Simulation summary

Formula  Symmetry  Theory  Result
InGaSeTe  R3m, rhombohedral  PBE+D3(BJ)  volume of the conventional unit cell (hexagonal axes) 355.5 Å³; number of atoms in the cell 12
MgYAlSn2 intermetallic  P3m1, trigonal  vdW-DF3-opt1  volume of the conventional unit cell 128.7 Å³; number of formula units Z 1